DFT results

At the DFT (r2SCAN) level, alpha-Ti in P63/mmc shows a volume of the unit cell (2 atoms) of 34.56 Å³ and a volume per atom of 17.28 Å³. At the DFT (r2SCAN) level, ScPd6Ga2 in C2/m shows a volume of the unit cell (Z = 2) of 275.7 Å³. At the PET-OMat-S (machine-learned potential) level, MgSmZn in P6̄2m shows a volume of the unit cell of 213.7 Å³ and a number of formula units Z of 3. According to HSE06+D3, CdIn₄As₄Se in R3m has a volume of the unit cell (hexagonal axes, Z = 3) of 823.2 Å³.